r²SCAN predicts that AlGa8Zn5 (space group I-4, tetragonal) has a cell volume (28 atoms) of 483.6 Å³.
GGA-PBEsol predicts that Ti8Si2C3N (space group Cm, monoclinic) has a cell volume (28 atoms) of 343.4 Å³.
r2SCAN+rVV10 predicts that olivine-type Mg2GeS4 has a cell volume of 569.5 Å³, a number of formula units Z of 4 and a volume per atom of 20.34 Å³.
rev-vdW-DF2 predicts that WTe2 (space group P63mc, hexagonal) has a cell volume of 150.7 Å³, a number of atoms in the cell of 6 and a volume per atom of 25.11 Å³.
GGA-PBE gives SnAuCuAg (space group F-43m, cubic) a cell volume (16 atoms) of 290.5 Å³ and a volume per atom of 18.16 Å³.
r²SCAN predicts that LiYNi4B4 (space group C2) has a cell volume of 226.4 Å³ and a number of atoms in the cell of 20.
r²SCAN gives InAg2 (space group Pnma, orthorhombic) a cell volume of 226.4 Å³, a number of formula units Z of 4 and a volume per atom of 18.86 Å³.
MS2 gives Cd4As2Br3 (space group Pa-3, cubic) a cell volume (72 atoms) of 2043 Å³.